Calculated properties

[r²SCAN] CaPdNpO6 (P-31c): electron eff. mass (ab plane) = 4.2 m0, effective electron mass in the c direction = 13 m0
[rSCAN] NbTa2Mo (F-43m), using the NbW2Mo cell parameters: electronic DOS in a window of about ±0.2 eV centered on the Fermi energy = 0.969 states/eV per atom